Simulation summary

r2SCAN meta-GGA run on LaCuAl (P2₁/c, No. 14) finished: worst-axis ρ_0λ = 26.5 ×10⁻¹⁶ Ω m²
r2SCAN+U+rVV10 run on RbNa2MnI6 (P1) finished: Rb 4p orbital occupancy per atom = 6.0, Rb 4p-band center vs. E_F (occupied states) = -10.11 eV, Mn 3d orbital occupancy per atom = 5.3, Mn 3d-band center vs. E_F (occupied states) = -4.15 eV, I 5p orbital occupancy per atom = 5.5, I 5p-band center vs. E_F (occupied states) = -1.45 eV
r2SCAN meta-GGA run on Au2InBi (Pmmn) finished: electronic DOS at the Fermi energy = 0.35 per eV per atom
r2SCAN meta-GGA run on YZnGa₂Al (I-4m2, No. 119) finished: absorption cross section per unit volume of a small sphere in water from 400 to 700 nm = 12 μm²/μm³, absorption cross section per unit volume of a small sphere in water from 700 to 1350 nm = 4.6 μm²/μm³
r2SCAN meta-GGA run on Cs₃RbPb₅Po(CO₃)₄F₄ (R3m, No. 160) finished: formation energy per atom = -1.81 eV per atom
r2SCAN+rVV10 run on KPd₂Sb₂ (C2/m, No. 12) finished: Re ε_r at 633 nm wavelength = -1.5, absorptive part ε_2 of the complex permittivity for 633 nm light = 15
r2SCAN+rVV10 run on Fm-3m ZrN(100) on Fd-3m LaMg2(100) finished: work of separation (WoS) = 1.75 J/m2, shortest film–substrate distance = 2.24 Å, contact potential = -1.36 eV
r2SCAN meta-GGA run on NiAu₂Zn₅ (I4/mmm, No. 139) finished: worst-axis ρ_0λ = 16.1 ×10⁻¹⁶ Ω m²
r2SCAN meta-GGA run on Sr2Pt2Sn (Immm) finished: a = 4.516 Å, unit-cell parameter b = 5.855 Å, lattice parameter c = 9.494 Å, mass per unit volume = 9.049 g cm⁻³, mean NN distance = 2.941 Å
r2SCAN+rVV10 shifted to the HSE06 gap run on C₂₄H₂₆N₂O₂Si₂ (P-1, No. 2) finished: n (λ = 589 nm, E at 44° to b) = 1.61, refractive index n at 46° from [100] (λ = 589 nm) = 1.76, n(589 nm) at 30° from c = 2.35
HSE06 hybrid DFT run on La2YScS6 (P21/c) finished: calculated smallest direct band-gap energy E_g,dir = 3.08 eV, calculated band gap including spin-orbit coupling = 3.07 eV
HSE06 hybrid DFT run on CaF2-type nickel disilicide, +3.6% (111) biaxial strain, out-of-plane dimension fixed finished: softest optical mode frequency at q = 0 (negative if unstable) = 255.8 1/cm
MACE-MPA-0 (machine-learned potential) run on Ti₃Nb₃Pt₂ (R32, No. 155) finished: shear modulus (VRH average) = 73.53 GPa, Hill Young's modulus E_H = 197.1 GPa, elastic stiffness coefficient c11 = 302.8 GPa, elastic stiffness coefficient c12 = 157.4 GPa, elastic stiffness coefficient c13 = 156.0 GPa, elastic stiffness coefficient c33 = 303.0 GPa
r2SCAN+rVV10 run on Na₄AgBr₅ (R-3m, No. 166) finished: electron density-of-states effective mass = 0.40 m_e, effective density of states for electrons at T = 300 K = 6.3e+18 cm⁻³, ΔE to next CB = 1.00 eV, effective mass of holes = 3.0 m_e, valence-band density-of-states effective mass = 4.8 m_e, hole effective density of states (Nv) at 300 K = 2.7e+20 cm⁻³
r2SCAN with spin–orbit coupling run on strontium hexaboride (Pm-3m, No. 221), electrons in the conduction band (remark: The undoped crystal's own electrons and holes change the coefficient by 10 μV/K or more up to 10¹⁹ per cm³ at 300 K, up to 10²⁰ at 600 K and up to 10²⁰ at 900 K, and the second set's often at heavier doping and lower temperature too. Those values, of which some even have their sign reversed, hang on the gap, and on giving electrons and holes the same relaxation time. r2SCAN usually makes a gap too narrow. HSE06 gives these bands a gap of 0.41 eV) finished: (PF/τ)_max (300 K) = 6.4 ×10¹⁰ W/(m K² s), (PF/τ)_max (600 K) = 17 ×10¹⁰ W/(m K² s), (PF/τ)_max (900 K) = 31 ×10¹⁰ W/(m K² s)
r2SCAN meta-GGA run on Ag₂ZnIn₂S₅ (Cm, No. 8) finished: vibrational Helmholtz free energy at 50 K = 32 meV per atom, vibrational Helmholtz free energy at 100 K = 26 meV per atom, vibrational Helmholtz free energy at 200 K = 4 meV per atom, vibrational Helmholtz free energy at 298 K = -29 meV per atom, vibrational Helmholtz free energy at 600 K = -171 meV per atom, vibrational Helmholtz free energy at 1000 K = -419 meV per atom
r2SCAN shifted to the HSE06 gap run on indium monosulfide (R3m, No. 160) finished: long-wavelength refractive index = 3.15, electronic part of the relative permittivity (ε_el) = 9.93, refractive index n (λ = 589 nm) = 4.50, Δn (long-wavelength limit) = 0.215, birefringence value (Δn) at λ = 589 nm = 0.115, direct-transition absorption onset at α = 1 × 10⁴ cm⁻¹ = 1.91 eV
r2SCAN+rVV10 run on C₁₅H₁₅Br₂Cu₂N₃O₃ (P-1, No. 2) finished: ΔE_hull = 257 meV per atom, cohesive energy (E_coh) = 4.81 eV per atom, mass per unit volume = 2.33 g cm⁻³
r2SCAN meta-GGA run on ZrTiFe4 (F-43m) finished: L* value = 82, color coordinate a* = -3, b* = 8, metric chroma C*_ab = 8
r2SCAN meta-GGA run on LaAu2Ga (P63/mmc) finished: interband ε_2 at 3 eV = 9.8, interband ε_2 at 5 eV = 7.3
r2SCAN meta-GGA run on Fe₃Sn₇ (Im-3m, No. 229) finished: rigidity modulus = 27 GPa, Young modulus = 69 GPa
r2SCAN+U run on MnGe(SO₄)₃ (R3c, No. 161) finished: K/G = 2.06, longitudinal wave speed c_L = 5.90 km s⁻¹, transverse sound velocity = 3.20 km s⁻¹, average elastic wave velocity v_m = 3.57 km s⁻¹, Debye temperature = 454 K, glass limit of κ_lat = 1.2 W/m-K
r2SCAN meta-GGA run on Rb₃CeF₈ (I4/mmm, No. 139) finished: magnetic moment = 0.08 μB per atom
r2SCAN meta-GGA run on MgCdS₂ (P3m1, No. 156) finished: square root of the per-axis mean-square displacement (MSD) of Mg at 0 K = 0.060 Å, square root of the per-axis mean-square displacement (MSD) of Cd at 0 K = 0.046 Å, square root of the per-axis mean-square displacement (MSD) of S at 0 K = 0.054 Å
HSEsol run on MgAg₂SiS₄ (I-42m, No. 121), (100) face, 11.0-Å-thick slab finished: calculated E_gap = 2.57 eV
DFT-LDA run on Hf₂FeN (P6₃/mmc, No. 194) finished: magnetic moment = 0.12 μB per atom
DFT (PBEsol) run on Zr₄AuAlN₂ (P-6m2, No. 187) finished: formation energy per atom = -1.20 eV per atom
r2SCAN meta-GGA run on CaTe₃O₈ (C2/c, No. 15), 300 K finished: lattice component of thermal conductivity (κ_l) = 4.1 W/m-K, lattice contribution to thermal conductivity in the isotopically pure limit = 4.1 W/m-K, phonon thermal conductivity for a grain size of 100 nm = 2.9 W/m-K, thermal diffusivity due to phonons = 1.7 mm²/s, volumetric heat capacity at constant volume = 2.35 MJ/(m³ K), heat-capacity-weighted phonon–phonon linewidth in per cent of frequency = 1.7
r2SCAN meta-GGA run on La₆CoRhIr₂ (R3, No. 146) finished: V/N = 29.0 Å3/atom
HSE06 hybrid DFT run on HfNbZn₂ (P4/mmm, No. 123), point defect Ti(Hf), substituted fraction x = 1/8 finished: substitutional energy = -0.03 eV
r2SCAN+rVV10 with HSE06 band edges run on Te₂SO₇ (Pmn2₁, No. 31), point defect Vac(O), under growth conditions most conducive to the defect, on the 2a site at (0, 0.06, 0.09) (remark: further charges may be stable; The perfect crystal gains by a distortion that a defect or a carrier set off in another calculation, so it is probably unstable at 0 K, and these numbers are for the undistorted form) finished: defect formation energy at mid-gap = 1.19 eV
r2SCAN+rVV10 run on Cs₂NaInAt₆ (Fm-3m, No. 225) finished: EFG tensor eigenvalue V_zz for Cs = 0.00 ×10²¹ V/m², EFG tensor eigenvalue V_zz for Na = 0.00 ×10²¹ V/m², EFG tensor eigenvalue V_zz for In = 0.00 ×10²¹ V/m², EFG tensor eigenvalue V_zz for At = 89.4 ×10²¹ V/m², (V_xx − V_yy)/V_zz at the At site = 0.00